Formula & Space group & Theory & Remark & Formation energy from the elements [eV/atom] & experimental value \\
\hline
tetragonal GaPt$_{2}$Mn & P4/mmm, tetragonal & r2SCAN+rVV10 & not the ground state; doubtful: it includes the strain energy of another functional's geometry & -0.69 & - \\
orthorhombic AuCdRbS$_{2}$ & Pcca, orthorhombic & r2SCAN+rVV10 & - & -0.83 & - \\
ScTeBr & Pmmn & r2SCAN+rVV10 & - & -1.65 & - \\
tetragonal AlTiMn$_{2}$ & P4/mmm, tetragonal & r2SCAN meta-GGA & - & -0.28 & - \\
triclinic C$_{28}$H$_{26}$Mn$_{2}$N$_{4}$O$_{10}$ & P$\bar{1}$, triclinic & r2SCAN+rVV10 & - & -0.39 & - \\
monoclinic LaSrN$_{4}$ & C2, monoclinic & r2SCAN meta-GGA & - & -0.83 & - \\
tetragonal NiRu$_{2}$HfGe$_{2}$ & P$\bar{4}$m2, tetragonal & MS1 & doubtful: it includes the strain energy of another functional's geometry & -0.28 & - \\
tetragonal RuTiSr$_{2}$O$_{6}$ & I4/m, tetragonal & DFT-LDA & doubtful: it includes the strain energy of another functional's geometry & -2.91 & - \\
triclinic InAg & P$\bar{1}$, triclinic & PBEsol+D3(BJ) & doubtful: it relaxed to a cell whose proportions differ from the given one's by over 8% & -0.02 & - \\
tetragonal Sn$_{2}$GaNi$_{9}$ & P4/mmm, tetragonal & r2SCAN meta-GGA & - & -0.17 & - \\
cubic N$_{2}$H$_{8}$PdCl$_{6}$ & Fm$\bar{3}$m, cubic & r2SCAN+rVV10 & - & -0.72 & formation enthalpy = -244.2 kcal/mol \\
tetragonal In$_{5}$RhCe & P4/mmm, tetragonal & BLYP & - & -0.40 & - \\